r2SCAN predicts that Heusler Co2MnSn has a mean Bader charge (Co) of -0.40 e, a mean Bader charge (Mn) of 0.56 e and a mean Bader charge (Sn) of 0.25 e.

r²SCAN+rVV10 gives the radium lead phosphide RaPb2P2 [No. 166] an energy of formation of -0.6 eV/atom.

r2SCAN gives Ta6Ru6AsTe23 [No. 8] a density of 7.80 g/cm³, an energy above competing phases of 23 meV/atom, a cohesive energy of 4.30 eV/atom and a states at Fermi level of 0.09 per eV per atom.

r²SCAN+rVV10 predicts that NpSbBr6 [C2] has a layer thickness between outermost nuclei of 3.27 Å, a layer spacing in the crystal of 6.28 Å and a shortest contact between layers of 3.87 Å.

r²SCAN with HSE06 band edges gives OsO2 on 4H-SiC(0001) (remark: this method failed its lab check) an electron barrier of 1.40 eV and a hole barrier of 1.74 eV.

r2SCAN predicts that the (010) surface of CuZn3InS5 [Cm] has a surface ionization energy of 5.2 eV.

r2SCAN gives intermetallic Y6CoAl2 [No. 44] a site moments (Al) of -0.08 μB.

r²SCAN+rVV10 gives Ho4RuBr5 [P42/nnm] a hole mass (in the ab plane) of 1.8 m_e and a hole mass (along c) of 1.6 m_e.

r²SCAN+rVV10 predicts that a (001)-oriented surface of cesium magnesium tin phosphide Cs2Mg3SnP4 [No. 8] (remark: may be polar) has a surface energy of 0.5 J/m2.

r2SCAN gives Ca2Ga2SiO6(OH)2 [I-42m] (remark: signs depend on the cell's orientation) an ions' part of the Pockels coefficient (r63) of 0.73 pm/V and an ions' part of the Pockels coefficient (r41) of 0.41 pm/V.

r2SCAN predicts that a zirconium-on-titanium substitution (site 2 of 2) in intermetallic Ti2MoAl5 [No. 123] (1 in 8) has a lattice constant a of 3.891 Å, a lattice constant c of 8.247 Å, a mean distance from the doped site to its 12 nearest neighbours of 2.853 Å and a change in volume per atom of 1.238 %.

r2SCAN gives BaMg2Ag2 [I4/mmm] a field gradient Vzz (Ba) of 0.93 ×10²¹ V/m², a field gradient's asymmetry (Ba) of 0.00, a quadrupole coupling size (Ba) of 5.30 MHz, a highest NQR line (Ba) of 2.65 MHz, a field gradient Vzz (Mg) of -0.10 ×10²¹ V/m² and a field gradient's asymmetry (Mg) of 0.00.